Simulation summary

According to r²SCAN+rVV10 shifted to the HSE06 gap, BaSn2O2(OH)2 in #11 has a refractive index at 589 nm normal to the ab plane of 2.03, an a-axis refractive index at 589 nm of 2.27 and a real part of the refractive index for E ∥ b at 589 nm of 2.34.
At the r2SCAN level, CaAg4Al8 in #139 shows a cell volume per atom of 17.6 Å^3/atom.
At the r²SCAN+U level, KNi(SO4)F in #33 shows an a-axis hole effective mass of 3.2 m_0, a c-axis hole effective mass of 7.5 m_0 and a m*h,b of 16 m_0.
According to rVV10, C2H10N2Se5 in #18 has a cell volume per atom of 15.0 Å^3/atom.
According to r²SCAN+SOC, ZrNiH3 in #63 (remark: The undoped crystal's own electrons and holes change the coefficient by 10 μV/K or more up to 10²¹ per cm³ at 300 K, up to 10²¹ at 600 K and up to 10²¹ at 900 K, and the second set's often at heavier doping and lower temperature too. Those values hang on the overlap, and on giving electrons and holes the same relaxation time. r2SCAN can close a real gap) has an a-axis Seebeck coefficient αa (undoped, T = 300 K) of 8 μV K⁻¹, an a-axis Seebeck coefficient αa (undoped, T = 600 K) of 16 μV K⁻¹, an a-axis Seebeck coefficient αa (undoped, T = 900 K) of 23 μV K⁻¹, an undoped thermopower at 300 K with ∇T along b of -9 μV K⁻¹, an undoped thermopower at 600 K with ∇T along b of -17 μV K⁻¹ and an undoped thermopower at 900 K with ∇T along b of -23 μV K⁻¹.
At the r²SCAN+D3(BJ) level, an isolated sheet of ScHf3Te8 in #12 (1L nanosheet) shows a cleaving energy of 0.33 J/m2.
At the r²SCAN+rVV10 level, a hcp Er (0001)/cubic Gd2O3 (110) stack shows a d_min (film–substrate) of 2.11 Å and an interface dipole of 2.32 eV.
At the r²SCAN+rVV10 level, C6H8MnN2O4S in #63 shows an electric field gradient (EFG) Vzz at nitrogen nuclei of -6.75 ×10²¹ V/m², an EFG asymmetry parameter η at the N site of 0.32, a magnitude of CQ(N) of 3.33 MHz, a highest pure quadrupole resonance frequency of nitrogen of 2.77 MHz, an electric field gradient (EFG) Vzz at manganese nuclei of -1.97 ×10²¹ V/m² and an EFG asymmetry parameter η at the Mn site of 0.84.
According to r2SCAN, NbVW4Mo2 in #115 (remark: metallic, and in good metals electrons carry most of the heat) has a ratio of bulk modulus to shear modulus of 2.26, a longitudinal sound velocity vL of 5.55 km/s, a sound velocity vT (shear mode) of 2.93 km/s, a vm of 3.27 km/s, a Debye temp. of 389 K and a glass limit of κ_lat of 1.0 W m-1 K-1.
At the r2SCAN level, RhGa2Ge in #63 shows an electric field gradient (EFG) Vzz at rhodium nuclei of 2.96 ×10²¹ V/m², an EFG asymmetry parameter η at the Rh site of 0.17, an electric field gradient (EFG) Vzz at gallium nuclei of -5.75 ×10²¹ V/m², an EFG asymmetry parameter η at the Ga site of 0.48, a magnitude of CQ(Ga) of 23.8 MHz and a highest pure quadrupole resonance frequency of gallium of 12.3 MHz.
According to r2SCAN, Zr2Co3Ge4 in #64 has a density of states at the Fermi level of 0.54 per eV per atom.
At the r²SCAN+U+rVV10 level, NaIn2TiBr6 in P-1 shows a magnetic moment per atom of 0.00 μB per atom.